With HSE06 hybrid DFT, we obtain for CaGaAsO (P6_3mc) (applied [0001]–[1-100] shear of +1.5%) (remark: doubtful) an electron effective mass m* of 0.28 m_0.
With HSE06 hybrid DFT, we obtain for K2SiO2(NH2)2 (P21/c) a computed VBM–CBM gap of 5.7 eV.
Calculations on CoPO3F·3H2O (P-1) with r2SCAN+U+rVV10 yield a C11 of 84.9 GPa, a C12 of 30.9 GPa, a C13 of 32.3 GPa, a C22 of 78.7 GPa, a C23 of 26.8 GPa and a C33 of 81.8 GPa.
With r2SCAN and r2SCAN+rVV10, we obtain for ammonium beryllium borate fluoride (NH4Be2(BO3)F2) (R3) a largest linear electro-optic coefficient of 1.15 pm/V, a largest EO figure of merit n³r of 3.94 pm/V and a maximum electro-optic figure of merit n³r/ε (ε along the field) of 0.72 pm/V.